Simulation summary

FeLuGe2 [Cmcm], -4.5% biaxial (001) strain at constant perpendicular cell length by HSE06 -> energy relative to the unstrained structure 55.87 meV atom⁻¹, mean biaxial stress (tension positive) -13.16 GPa
CuCaO2 [P4/mmm], +1.6% (110) biaxial strain by PET-OMat-S (machine-learned potential) -> energy relative to the unstrained structure 4.818 meV atom⁻¹, mean biaxial stress (tension positive) 3.864 GPa